DFT results

monoclinic MgCa₂TeO₆ (space group P2₁/c, #14), for T = 600 K / DFT (r2SCAN) / 50% quantile of the κ_L-weighted phonon frequency distribution: 81 cm⁻¹ / 90% quantile of the κ_L-weighted phonon frequency distribution: 206 cm⁻¹
tetragonal BiAlPt₂Zr₂ (space group I4̄2d, #122), for T = 600 K / DFT (r2SCAN) / 50% quantile of the κ_L-weighted phonon frequency distribution: 44 cm⁻¹ / 90% quantile of the κ_L-weighted phonon frequency distribution: 81 cm⁻¹
monoclinic BaGeSiS₄ (space group P2₁/m, #11), for T = 600 K / r²SCAN+rVV10 / 50% quantile of the κ_L-weighted phonon frequency distribution: 33 cm⁻¹ / 90% quantile of the κ_L-weighted phonon frequency distribution: 132 cm⁻¹
monoclinic PdBa₆S₅ (space group C2/m, #12), for T = 300 K / r²SCAN+rVV10 / 50% quantile of the κ_L-weighted phonon frequency distribution: 34 cm⁻¹ / 90% quantile of the κ_L-weighted phonon frequency distribution: 75 cm⁻¹
monoclinic YKSiS₄ (space group P2₁, #4), for T = 600 K / DFT (r2SCAN) / 50% quantile of the κ_L-weighted phonon frequency distribution: 39 cm⁻¹ / 90% quantile of the κ_L-weighted phonon frequency distribution: 184 cm⁻¹
trigonal CrSmTeO₆ (space group P3̄1c, #163), for T = 300 K / r²SCAN+U / 50% quantile of the κ_L-weighted phonon frequency distribution: 72 cm⁻¹ / 90% quantile of the κ_L-weighted phonon frequency distribution: 266 cm⁻¹
CdSc2Se4 (space group Fd-3m), at 300 K / r²SCAN+rVV10 / 50% quantile of the κ_L-weighted phonon frequency distribution: 31 cm⁻¹ / 90% quantile of the κ_L-weighted phonon frequency distribution: 103 cm⁻¹
tetragonal BiZnCa₂N (space group P4/mmm, #123), for T = 600 K / DFT (r2SCAN) / 50% quantile of the κ_L-weighted phonon frequency distribution: 59 cm⁻¹ / 90% quantile of the κ_L-weighted phonon frequency distribution: 197 cm⁻¹
Lu2Si2O7 (space group P21/c), at 600 K / DFT (r2SCAN) / 50% quantile of the κ_L-weighted phonon frequency distribution: 52 cm⁻¹ / 90% quantile of the κ_L-weighted phonon frequency distribution: 199 cm⁻¹
rhombohedral VTaMg₂O₆ (space group R3, #146), for T = 600 K / r²SCAN+U / 50% quantile of the κ_L-weighted phonon frequency distribution: 65 cm⁻¹ / 90% quantile of the κ_L-weighted phonon frequency distribution: 199 cm⁻¹
orthorhombic MnCu₂SiS₄ (space group Pmn2₁, #31), for T = 300 K / DFT (r2SCAN) / 50% quantile of the κ_L-weighted phonon frequency distribution: 38 cm⁻¹ / 90% quantile of the κ_L-weighted phonon frequency distribution: 63 cm⁻¹
monoclinic Gd₂SCl₄ (space group C2/c, #15), for T = 300 K / DFT (r2SCAN) / 50% quantile of the κ_L-weighted phonon frequency distribution: 36 cm⁻¹ / 90% quantile of the κ_L-weighted phonon frequency distribution: 120 cm⁻¹
tetragonal VFeSbO₆ (space group P4₂nm, #102), for T = 300 K / r²SCAN+U / 50% quantile of the κ_L-weighted phonon frequency distribution: 88 cm⁻¹ / 90% quantile of the κ_L-weighted phonon frequency distribution: 243 cm⁻¹
monoclinic SnZnAsP (space group Cc, #9), for T = 300 K / DFT (r2SCAN) / 50% quantile of the κ_L-weighted phonon frequency distribution: 36 cm⁻¹ / 90% quantile of the κ_L-weighted phonon frequency distribution: 86 cm⁻¹
hexagonal Ga₃InSe₄ (space group P6₃mc, #186), for T = 300 K / r²SCAN+rVV10 / 50% quantile of the κ_L-weighted phonon frequency distribution: 53 cm⁻¹ / 90% quantile of the κ_L-weighted phonon frequency distribution: 94 cm⁻¹
triclinic GaCuI₃Br (space group P1, #1), for T = 300 K / r²SCAN+rVV10 / 50% quantile of the κ_L-weighted phonon frequency distribution: 24 cm⁻¹ / 90% quantile of the κ_L-weighted phonon frequency distribution: 52 cm⁻¹